We ran MACE-MPA-0 (machine-learned potential) on BaMg2Cu2 (I4/mmm) and found that its C44 is 22.66 GPa, its polycrystalline Poisson's ratio ν (Hill average) is 0.288, its longitudinal sound speed in the polycrystalline material is 3.664 km/s, its v_t (polycrystal) is 2.000 km/s and its Debye temperature derived from elastic moduli is 230.3 K.
We ran PET-OMat-S (machine-learned potential) on AuPd2Sc (P4/mmm) and found that its C44 is 75.31 GPa, its polycrystalline Poisson's ratio ν (Hill average) is 0.306, its longitudinal sound speed in the polycrystalline material is 4.399 km/s, its v_t (polycrystal) is 2.327 km/s and its Debye temperature derived from elastic moduli is 303.5 K.